Rb4F3Br (Pmmm, #47) by PBEsol → formation energy -2.41 eV per atom
ordered Ba0.2Sr0.8O (C2/m, #12) by r2SCAN → lattice constant a 12.30 Å, lattice constant b 3.698 Å, lattice constant c 9.095 Å, density 5.242 g/cm³, mean distance to the nearest neighbour 2.554 Å, β of the conventional cell 119.6 °
CaLa2Te3 (P-3m1, #164), point defect La_Ca^{0}, calculated in a cell of 24 atoms by PBEsol → density of states within about 0.4 eV of the Fermi level 0.573 states/eV per atom
(112) CuAu7 surface (I4/mmm, #139) by r2SCAN → work function 4.99 eV